amorphous Hf22.1Al9.6La3.9O64.4 by r2SCAN+rVV10 (remark: a learned potential made the glass) → amorphous limit of thermal conductivity (Cahill–Pohl) at 300 K 0.95 W m-1 K-1, Cahill minimum lattice thermal conductivity κ_min at high temperature 1.1 W m-1 K-1, longitudinal sound velocity 5.00 km s⁻¹, transverse sound velocity vt 2.66 km s⁻¹
amorphous Hf20Mg20O60 by r2SCAN+rVV10 (remark: a learned potential made the glass) → amorphous limit of thermal conductivity (Cahill–Pohl) at 300 K 1.0 W m-1 K-1, Cahill minimum lattice thermal conductivity κ_min at high temperature 1.1 W m-1 K-1, longitudinal sound velocity 5.26 km s⁻¹, transverse sound velocity vt 2.70 km s⁻¹
amorphous Ti22.4Nb6.5Si2La1.6O67.5 by r2SCAN+rVV10 (remark: a learned potential made the glass) → amorphous limit of thermal conductivity (Cahill–Pohl) at 300 K 1.1 W m-1 K-1, Cahill minimum lattice thermal conductivity κ_min at high temperature 1.2 W m-1 K-1, longitudinal sound velocity 5.73 km s⁻¹, transverse sound velocity vt 3.13 km s⁻¹
amorphous Al28.3Si6Ca5.6O60.1 by r2SCAN+rVV10 (remark: a learned potential made the glass) → amorphous limit of thermal conductivity (Cahill–Pohl) at 300 K 1.2 W m-1 K-1, Cahill minimum lattice thermal conductivity κ_min at high temperature 1.5 W m-1 K-1, longitudinal sound velocity 6.75 km s⁻¹, transverse sound velocity vt 3.79 km s⁻¹
amorphous arsenic-selenium-sulfur (36 at.% As, 31 at.% Se and 33 at.% S) by r2SCAN+rVV10 (remark: a learned potential made the glass; its conductivities tend to be high) → amorphous limit of thermal conductivity (Cahill–Pohl) at 300 K 0.28 W m-1 K-1, Cahill minimum lattice thermal conductivity κ_min at high temperature 0.29 W m-1 K-1, longitudinal sound velocity 2.30 km s⁻¹, transverse sound velocity vt 1.22 km s⁻¹
amorphous Zn57Al18Si18Sn7 oxide by r2SCAN+rVV10 (remark: a learned potential made the glass) → amorphous limit of thermal conductivity (Cahill–Pohl) at 300 K 1.1 W m-1 K-1, Cahill minimum lattice thermal conductivity κ_min at high temperature 1.3 W m-1 K-1, longitudinal sound velocity 5.82 km s⁻¹, transverse sound velocity vt 2.98 km s⁻¹
amorphous Si23.6Al5.5Ti5.1O65.8 by r2SCAN+rVV10 (remark: a learned potential made the glass) → amorphous limit of thermal conductivity (Cahill–Pohl) at 300 K 1.0 W m-1 K-1, Cahill minimum lattice thermal conductivity κ_min at high temperature 1.2 W m-1 K-1, longitudinal sound velocity 5.73 km s⁻¹, transverse sound velocity vt 3.37 km s⁻¹
amorphous Bi2O3 by r2SCAN+rVV10 (remark: a learned potential made the glass) → amorphous limit of thermal conductivity (Cahill–Pohl) at 300 K 0.40 W m-1 K-1, Cahill minimum lattice thermal conductivity κ_min at high temperature 0.41 W m-1 K-1, longitudinal sound velocity 2.47 km s⁻¹, transverse sound velocity vt 1.35 km s⁻¹
amorphous In26.8Si11O62.2 by r2SCAN+rVV10 (remark: a learned potential made the glass) → amorphous limit of thermal conductivity (Cahill–Pohl) at 300 K 0.89 W m-1 K-1, Cahill minimum lattice thermal conductivity κ_min at high temperature 0.99 W m-1 K-1, longitudinal sound velocity 4.87 km s⁻¹, transverse sound velocity vt 2.52 km s⁻¹
amorphous Hf62La38 oxynitride with 47% N by r2SCAN+rVV10 (remark: a learned potential made the glass) → amorphous limit of thermal conductivity (Cahill–Pohl) at 300 K 0.73 W m-1 K-1, Cahill minimum lattice thermal conductivity κ_min at high temperature 0.79 W m-1 K-1, longitudinal sound velocity 4.32 km s⁻¹, transverse sound velocity vt 2.19 km s⁻¹
amorphous Hf63Ta19Y12Si6 oxide by r2SCAN+rVV10 (remark: a learned potential made the glass) → amorphous limit of thermal conductivity (Cahill–Pohl) at 300 K 0.87 W m-1 K-1, Cahill minimum lattice thermal conductivity κ_min at high temperature 0.96 W m-1 K-1, longitudinal sound velocity 4.64 km s⁻¹, transverse sound velocity vt 2.36 km s⁻¹
amorphous AlPO4 by r2SCAN+rVV10 (remark: a learned potential made the glass) → amorphous limit of thermal conductivity (Cahill–Pohl) at 300 K 1.1 W m-1 K-1, Cahill minimum lattice thermal conductivity κ_min at high temperature 1.2 W m-1 K-1, longitudinal sound velocity 5.84 km s⁻¹, transverse sound velocity vt 3.42 km s⁻¹
amorphous germanium-arsenic-selenium (47 at.% Ge, 8 at.% As and 45 at.% Se) by r2SCAN+rVV10 (remark: a learned potential made the glass; its conductivities tend to be high) → amorphous limit of thermal conductivity (Cahill–Pohl) at 300 K 0.38 W m-1 K-1, Cahill minimum lattice thermal conductivity κ_min at high temperature 0.39 W m-1 K-1, longitudinal sound velocity 2.89 km s⁻¹, transverse sound velocity vt 1.63 km s⁻¹
amorphous Si24.9Al8.8Ba4.6O50N11.7 by r2SCAN+rVV10 (remark: a learned potential made the glass) → amorphous limit of thermal conductivity (Cahill–Pohl) at 300 K 1.1 W m-1 K-1, Cahill minimum lattice thermal conductivity κ_min at high temperature 1.2 W m-1 K-1, longitudinal sound velocity 5.95 km s⁻¹, transverse sound velocity vt 3.36 km s⁻¹
amorphous Hf19.5Al16.6O63.9 by r2SCAN+rVV10 (remark: a learned potential made the glass) → amorphous limit of thermal conductivity (Cahill–Pohl) at 300 K 1.0 W m-1 K-1, Cahill minimum lattice thermal conductivity κ_min at high temperature 1.2 W m-1 K-1, longitudinal sound velocity 5.38 km s⁻¹, transverse sound velocity vt 2.83 km s⁻¹
amorphous Al39Sn32Zn29 oxide by r2SCAN+rVV10 (remark: a learned potential made the glass) → amorphous limit of thermal conductivity (Cahill–Pohl) at 300 K 1.1 W m-1 K-1, Cahill minimum lattice thermal conductivity κ_min at high temperature 1.3 W m-1 K-1, longitudinal sound velocity 5.85 km s⁻¹, transverse sound velocity vt 3.05 km s⁻¹